{"formula": "AlB3Sb2As2", "sg": "Cm", "xc": "PET-OMat-S (machine-learned potential)", "unit cell volume [Å³]": 296.7, "number of atoms in the cell": 16, "volume per atom [Å³]": 18.55}
{"formula": "Li3MgMn4SiAs3", "sg": "P4mm", "xc": "DFT (r2SCAN)", "cell volume [Å³]": 206.6, "number of formula units Z": 1, "volume per atom [Å³]": 17.22}
{"formula": "hauerite (MnS2)", "xc": "revPBE+D3", "remark": "D3 may have made this false", "unit cell volume (12 atoms) [Å³]": 178.2, "volume per atom [Å³]": 14.85}
{"formula": "Pb4SnSeTe4", "sg": "R3m", "xc": "DFT-PBEsol", "unit cell volume (hexagonal axes, 30 atoms) [Å³]": 956.7, "volume per atom [Å³]": 31.89}
{"formula": "MnAg2Se3S", "sg": "P3m1", "xc": "r²SCAN+rVV10", "volume of the conventional unit cell (Z = 1) [Å³]": 145.0}
{"formula": "Pt2Sr3BaI2", "sg": "Pm", "xc": "DFT-PBEsol", "unit cell volume [Å³]": 257.9, "number of formula units Z": 1}
{"formula": "SrB2O3F2", "sg": "Pmn21", "xc": "hybrid DFT (HSE06)", "unit cell volume [Å³]": 177.9, "number of atoms in the cell": 16}
{"formula": "Pd2AgGe", "sg": "P4/mmm", "xc": "DFT-PBEsol", "unit cell volume [Å³]": 60.40, "number of formula units Z": 1}
{"formula": "Zr2Lu2O7", "sg": "C2/m", "xc": "DFT (r2SCAN)", "volume of the conventional unit cell (22 atoms) [Å³]": 346.7, "volume per atom [Å³]": 15.76}
{"formula": "Sn4AgAuNi4", "sg": "Pm", "xc": "DFT (LDA)", "conventional cell volume [Å³]": 161.0, "number of atoms in the cell": 10}
{"formula": "CoSr3O5", "sg": "R3m", "xc": "r²SCAN+U", "volume of the unit cell (hexagonal axes, Z = 3) [Å³]": 412.8}
{"formula": "ZnCuOS", "sg": "P3m1", "xc": "DFT-PBEsol", "unit-cell volume [Å³]": 56.64, "number of formula units Z": 1}
{"formula": "ZrTl2Cl4I2", "sg": "C2/m", "xc": "PET-OMAD-S (machine-learned potential)", "volume of the unit cell [Å³]": 566.0, "number of atoms in the cell": 18}
{"formula": "matlockite-type BaFCl", "sg": "P4/nmm", "xc": "DFT-PBE", "unit-cell volume [Å³]": 141.1, "number of atoms in the cell": 6}
{"formula": "Ta2C", "sg": "I4/mcm", "xc": "DFT (r2SCAN)", "volume of the unit cell [Å³]": 155.1, "number of atoms in the cell": 12, "volume per atom [Å³]": 12.93}
{"formula": "FeNi2Cl6", "sg": "P42/mnm", "xc": "r²SCAN+U", "conventional cell volume [Å³]": 363.1, "number of formula units Z": 2}